First-principles data

ZrTiSe4 in P2/m
functional: LDA
formation energy: -1.23 eV/atom

MgB4 in Pnma
functional: r2SCAN+rVV10
density: 2.54 g/cm³
energy above competing phases: -1 meV/atom
cohesive energy: 5.56 eV/atom
lab value: density = 2.495 g/cm³ (pycnometry)

CoTi2O2(PO4)2 in P21/c
functional: r2SCAN+U and HSE06
strongest infrared line: 654 cm-1
strongest infrared line's intensity: 3652 km/mol
total infrared intensity: 20228 km/mol
highest polar longitudinal frequency: 1227 cm-1

ordered Ge0.75Si0.25 in R3m, under biaxial strain of +1% in the (0001) plane
functional: GFN1-xTB (tight binding)
energy relative to the unstrained cell: 2.101 meV/atom
mean in-plane stress, positive in tension: 1.396 GPa

AlVMn2 in P4/mmm
functional: r²SCAN
quadrupole coupling size (V): 0.314 MHz
highest NQR line (V): 0.067 MHz
field gradient Vzz (Al): 1.13 ×10²¹ V/m²
field gradient's asymmetry (Al): 0.00
quadrupole coupling size (Al): 4.01 MHz
highest NQR line (Al): 1.20 MHz

NbScO4 in C2/m
functional: r²SCAN
bulk over shear modulus: 3.06
longitudinal sound speed: 7.65 km/s
transverse sound speed: 3.65 km/s
mean sound speed: 4.10 km/s
Debye temperature: 511 K
minimum lattice thermal conductivity: 1.5 W/(m K)

Tl2TeCl2Br4 in C2/m, In substituting for Tl, 1 in 8
functional: r2SCAN+rVV10
substitution energy: 0.56 eV

Nb14S5 in Pnma
functional: r²SCAN
unscreened plasma energy of free electrons: 1.29 eV
lowest plasmon: 22.22 eV
plasmonic quality −ε1/ε2 at 633 nm: 0.06
sunlight absorbed by an opaque piece: 38 %
daylight through a 10 nm film: 17 %
width of hyperbolic range: 0.00 eV